DFT (r2SCAN) gives InNbTi$_2$ (space group P4/mmm) a formation energy per atom of -0.21 eV/atom.

r²SCAN+rVV10 gives Fe substituting for Cr in CrAu6In (space group P4/mmm) (1 in 4) (remark: not the ground state; doubtful: the run may have ended in a false, metastable or unconverged electronic or spin state) a DOS near E$_F$ (about ±0.4 eV) of 0.391 states/eV per atom and a DOS spin polarization near E$_F$ of -4.73 %.

DFT (r2SCAN) predicts that a (100)-oriented surface of InZn$_2$Ca (space group Pmma) (outermost layer a half layer of Zn, subsurface CaZnIn) has a γ$_{surf}$ of 0.87 J m⁻².

r²SCAN+rVV10 predicts that Li12HgCd5S12 (space group C2) has an average volume per atom of 19.4 Å³/atom.

r²SCAN+SOC predicts that a (100)-oriented surface of Zn$_3$Pd (space group I4/mmm) (9.2 Å thick film) has a work function of 4.45 eV.

r²SCAN+rVV10 gives WTeSe (space group P$\bar{3}$m1) an energy above the hull (EAH) of 50 meV/atom, a cohesive energy of 4.85 eV/atom, a mass per unit volume of 9.38 g/cc and an E$_{form}$ (SOC) of -0.287 eV/atom.

r²SCAN+rVV10 gives GaAgGeSe$_4$ (space group I$\bar{4}$) an elastic stiffness constant C$_{16}$ of -0.5 GPa.

r²SCAN+rVV10 gives GaSr$_3$P$_3$ (space group Cmce) a pressure derivative of the band gap of -23.8 meV/GPa, a theoretical volume deformation potential of the band gap a$_V$ of 1.26 eV, a theoretical slope of the minimum direct gap vs. ln(V/V$_0$) of 1.26 eV and a bulk modulus (K) of 53.1 GPa.

r²SCAN+U gives Mn$_2$CuBa$_2$F$_{14}$ (space group C2/c) an absolute difference between majority- and minority-spin VBM energies of 0.08 eV and a conduction band edge splitting ΔE$_c$ between spin channels of 0.92 eV.

DFT (r2SCAN) gives TaTi$_2$C$_2$ (space group C2/c) a g(E$_F$) of 0.40 per eV per atom.

PET-OMat-S (machine-learned potential) gives Ga$_3$InSb$_2$As$_2$ (space group P3m1) (remark: metallic, and in good metals electrons carry most of the heat; the lattice part leaves out scattering by electrons, so may be too high) a lowest Γ-point phonon frequency excluding acoustic modes (imaginary reported as negative) of 35.10 1/cm, an average κ$_L$ at 300 K of 13.60 W/m·K, a lattice contribution to the thermal conductivity normal to the c axis at 300 K of 14.28 W/m·K, a lattice thermal conductivity parallel to c (300 K) of 12.23 W/m·K and a mean κ$_{lat}$ of the monoisotopic crystal at T = 300 K of 13.74 W/m·K.

DFT (r2SCAN) gives Nb3Fe8Zn (space group R3m) a G-modulus of 91.3 GPa, a Young's modulus E of 229 GPa, a Poisson's ratio ν of 0.26, a mass per unit volume of 8.23 g/cc, a bulk modulus (K) of 157 GPa and an elastic anisotropy index Aᵁ of 0.23.

the study of doping limits (r²SCAN, against HSE06's band edges) gives Cu$_3$La$_4$LiO$_4$Se$_4$ (space group P$\bar{4}$2m) a lowest Fermi level attainable by p-type doping, referenced to the VBM of -0.75 eV and an n-type pinning energy below the CBM of 2.00 eV.

r²SCAN+rVV10 with HSE06 band edges predicts that an In2Se3-oct/SnS$_2$ van der Waals heterostructure has a conduction-band edge of In$_2$Se$_3$-oct above that of SnS$_2$ of -0.462 eV.

PET-OMAD-S+D3(BJ) (machine-learned potential) gives In5As3Sb2 (space group I-4m2) an elastic stiffness coefficient c$_{44}$ of 31.23 GPa, a Voigt-Reuss-Hill Poisson ratio ν$_{VRH}$ of 0.320, a Vickers hardness H$_V$ from an empirical formula of 3.284 GPa, a polycrystalline longitudinal sound velocity of 3.751 km s⁻¹, an isotropic aggregate V$_S$ of 1.931 km s⁻¹ and a Debye characteristic temperature from elastic data of 207.9 K.

AM05 predicts that a (10$\bar{1}$0)-oriented surface of Na$_2$KCsTe$_2$ (space group P$\bar{3}$m1) (18.5 Å thick film) (remark: doubtful: it includes the strain energy of another functional's geometry) has a γ$_{surf}$ of 0.47 J m⁻².

DFT (r2SCAN) predicts that Ru$_2$BaO$_8$ (space group C2/m) has a Ba 5d projected DOS at the Fermi level (states/eV per Ba atom) of 0.077, a Ru 4d projected DOS at the Fermi level (states/eV per Ru atom) of 1.17 and an O 2p projected DOS at the Fermi level (states/eV per O atom) of 0.46.

LDA (VWN) gives B$_2$NP (space group Pmc2$_1$) (-3.6% (100) biaxial strain) a theoretical band gap E$_g$ of 0.56 eV.

DFT (r2SCAN) predicts that La$_2$BaO$_2$ (space group I4/mmm) (+3% (110) biaxial strain) (remark: doubtful: the average over energy may be far from the value at the Fermi level itself, and can even change the other way) has a DOS near E$_F$ (about ±0.2 eV) of 0.872 states/eV per atom.

r²SCAN+rVV10 predicts that NiY$_4$Te$_3$ (space group Cmmm) has a formation energy per atom of -1.25 eV/atom.

DFT (r2SCAN) gives MnSrO$_3$ (space group R$\bar{3}$c) (remark: not the ground state) a net magnetic moment μ of 0.60 μB per atom.

DFT (r2SCAN) predicts that a (101)-oriented surface of Al$_2$IrRhFe$_2$Ti$_2$ (space group P$\bar{4}$m2) (outermost layer 2 Ti, subsurface RhIr, from the bulk band edges) has a VBM depth below vacuum of 3.21 eV.

DFT (r2SCAN) gives Y2Ni3RhGe4 (space group P-4m2) a 4d orbital population per Y atom (occupied states) of 2.1, an yttrium 4d band centre (filled states only, Fermi level at zero) of -2.87 eV, a 3d orbital population per Ni atom (occupied states) of 8.9, a nickel 3d band centre (filled states only, Fermi level at zero) of -2.32 eV, a 4d orbital population per Rh atom (occupied states) of 8.4 and a rhodium 4d band centre (filled states only, Fermi level at zero) of -3.03 eV.

DFT (r2SCAN) predicts that LaRbF$_4$ (space group Pnma) has an electron effective mass along [010] of 26 m0.

a dielectric-dependent hybrid with spin–orbit coupling gives the β-Al$_{0.5}$In$_{0.25}$Ga$_{1.25}$O$_3$/β-Al$_{0.75}$Ga$_{1.25}$O$_3$ heterojunction, coherently strained to (010)-oriented β-Al$_{0.5}$In$_{0.25}$Ga$_{1.25}$O$_3$ (remark: this method failed a lab check: barrier for holes) a valence-band edge of β-Al$_{0.5}$In$_{0.25}$Ga$_{1.25}$O$_3$ above that of β-Al$_{0.75}$Ga$_{1.25}$O$_3$ of 0.071 eV.

DFT (r2SCAN) predicts that Zn$_2$GeS$_4$ (space group I$\bar{4}$2m) has an energy above the hull (EAH) of 7 meV/atom, a cohesive energy of 3.39 eV/atom and a mass per unit volume of 3.70 g/cc.

r²SCAN+rVV10 predicts that glassy TaHfO$_x$ (Ta:Hf = 64:36) (remark: a learned potential made the glass) has a high-frequency dielectric constant of 4.08 and a zero-frequency dielectric constant of 15.8.

DFT (r2SCAN) predicts that a (10$\bar{2}$)-oriented surface of SnSe$_2$O$_6$ (space group P2$_1$/c) (outermost layer O, subsurface O and O) has an O surface-atom displacement along the outward normal, referenced to the slab center of 0.46 angstrom.

hybrid DFT (HSE06) predicts that LiTaF6 (space group Fm-3m) (on the lattice of LiVF6) has a theoretical smallest direct gap of 8.516 eV.

DFT (r2SCAN) gives Se_Te (site 1 of 4) in NbWMo2Te8 (space group #187) (1 in 32) (remark: doubtful: the cells may differ in a second way, such as a distortion that only some of them made, so their differences needn't come from the stated change) a DOS near E$_F$ (about ±0.4 eV) of 0.300 states/eV per atom.

hybrid DFT (HSE06) gives Zr4Nb4SiGe3 (space group I4mm) a theoretical band gap E$_g$ of 0.00 eV.

hybrid DFT (HSE06) gives the (10-17) surface of Bi2SnTe4 (space group R-3m) (ending in half a plane of Bi2SnTe2 over Te, from the bulk band edges) a VBM depth below vacuum of 4.86 eV.